trigonal zirconium molybdenum carbide Zr₄Mo₂C₃ (space group P3m1, No. 156) by DFT-r2SCAN => volume of the conventional unit cell 138.9 Å³, number of atoms in the cell 9
tetragonal calcium cobalt phosphide CaCo₂P₂ (space group I4/mmm, No. 139) by DFT-PBEsol => volume of the unit cell 136.0 Å³, number of formula units Z 2, volume per atom 13.60 Å³